First-principles data

DFT-r2SCAN predicts that Nb7Ga3 [C2/m] has a cell volume (20 atoms) of 340.8 Å³ and a volume per atom of 17.04 Å³. DFT-PBEsol gives HfNbRe2 [C2/m] a cell volume (Z = 2) of 130.4 Å³. HISS gives Sn₂TaSe₄Te₂ [C2/m, monoclinic] a cell volume (18 atoms) of 531.6 Å³. DFT-r2SCAN gives AgBe₂Zn₂P₃ [R3̄m, rhombohedral] a cell volume (hexagonal axes) of 390.2 Å³ and a number of formula units Z of 3. r²SCAN+rVV10 gives V2TeSe3 [P-6m2] a cell volume of 262.4 Å³ and a number of formula units Z of 2. DFT-HSE06 gives Mo₂SnP [Pmn2₁, orthorhombic] a cell volume of 132.7 Å³ and a number of formula units Z of 2. DFT-r2SCAN gives SrIrIn₄ [Pmma, orthorhombic] a cell volume of 291.4 Å³ and a number of atoms in the cell of 12. PET-OMat-S (machine-learned potential) predicts that NbTiWCo [P4mm, tetragonal] has a cell volume (4 atoms) of 61.17 Å³. r²SCAN+rVV10 predicts that Ba₂AgBr₃ [P2₁/m, monoclinic] has a cell volume of 409.1 Å³ and a number of formula units Z of 2. DFT-r2SCAN gives Pb₄AsI₅ [C2/m, monoclinic] a cell volume of 805.7 Å³ and a number of formula units Z of 2. PET-OMat-S (machine-learned potential) gives Ca₂Cr₃O₈ [C2/m, monoclinic] a cell volume (Z = 2) of 316.3 Å³ and a volume per atom of 12.17 Å³. WC gives wurtzite InAs [P63mc] a cell volume (Z = 2) of 113.0 Å³.